Calculated properties

DFT-HSE06 predicts that Ag2InBS4 (No. 82) has a HSE06 Fermi surface complexity factor for electrons of 0.9, an effective mass m* of electrons along the axis of smallest mass from the HSE06 hybrid functional of 0.22 m₀, a largest principal electron effective mass (HSE06) of 0.23 m₀, a minimum vertical separation between the two lowest conduction bands near the CBM (HSE06) of 1.26 eV, an assured electron complexity factor (HSE06) of 0.9 and an assured DOS mass md* for electrons from HSE06 of 0.22 m₀.